First-principles data

B2NP [Pmn21, orthorhombic] by DFT (PBEsol) → volume of the unit cell 68.41 Å³, number of formula units Z 2, volume per atom 8.551 Å³
iron nickel silicide FeNi6Si [P4/mmm, tetragonal] by DFT (r2SCAN) → volume of the unit cell (8 atoms) 85.20 Å³
ytterbium zirconium tungsten oxide YbZrWO6 [P4mm, tetragonal] by DFT (PBEsol) → volume of the unit cell (Z = 1) 121.2 Å³
InGaS3 [Cmc21] by rev-vdW-DF2 → volume of the unit cell 450.6 Å³, number of atoms in the cell 20
zirconium selenide Zr3Se2 [I4/mmm, tetragonal] by PET-MAD-S 1.6 (machine-learned potential) → volume of the unit cell (10 atoms) 221.2 Å³
cesium rubidium gold antimonide Cs3RbAu2Sb2 [Pm, monoclinic] by MACE-MPA-0 (machine-learned potential) → volume of the unit cell 338.0 Å³, number of atoms in the cell 8, volume per atom 42.25 Å³
SrMg8Cd7Te4Se12 [P1, triclinic] by HSEsol → volume of the unit cell (32 atoms) 925.8 Å³
Li5GdO4 [Pmmn] by PBE+U → volume of the unit cell (20 atoms) 248.4 Å³